First-principles data

Fe2CoAl4 (space group C2/m), (001) surface by DFT (r2SCAN) (remark: on (001), with the saddle 0.38 eV below the gas) → barrier to splitting gaseous NH3 in r2SCAN 0.00 eV
SrHfO3 (space group Cmcm) by DFT (r2SCAN) → lowest optical phonon at the zone centre (negative if imaginary) 57.87 cm⁻¹
Na3WF7 (space group Cm) by r2SCAN+U → field gradient Vzz (W) 14.4 ×10²¹ V/m², field gradient's asymmetry (W) 0.93
ZrGa on c-BN(001) by r2SCAN with HSE06 band edges (remark: this method failed its lab check) → electron barrier 2.71 eV, hole barrier 3.07 eV
PbPdF4 (space group I4/mcm) by r2SCAN + spin-orbit coupling (remark: The undoped crystal's own electrons and holes change the coefficient by 10 μV/K or more up to 10¹⁹ per cm³ at 900 K, and the second set's often at heavier doping and lower temperature too. Those values, of which some even have their sign reversed, hang on the gap, and on giving electrons and holes the same relaxation time. r2SCAN usually makes a gap too narrow. HSE06 gives these bands a gap of 2.87 eV; The holes are so heavy that they may hop rather than move in bands, which the calculation assumes) → undoped conductivity over relaxation time (900 K) 0.0056 ×10¹⁸ per Ω m s
Fr3Mn2I8 (space group R-3m) by r2SCAN+U+rVV10 → nearest neighbours (Mn–I) 2.65 Å, nearest neighbours (Fr–I) 3.77 Å
Sr4Bi2O (space group I4mm) by r2SCAN+rVV10 and r2SCAN → largest longitudinal e 2.28 C/m², largest longitudinal d 59.5 pC/N, largest shear d 56.8 pC/N, size of hydrostatic d 30.9 pC/N, largest longitudinal g 140 mV m/N, largest thickness coupling k2 26.9 %
BaIn2GaSn (space group Imm2) by DFT (r2SCAN) → unscreened plasma energy of free electrons 4.62 eV, least unscreened plasma energy over polarisations 1.92 eV, lowest plasmon 10.92 eV, sunlight absorbed by an opaque piece 38 %, daylight through a 10 nm film 17 %, width of hyperbolic range 0.53 eV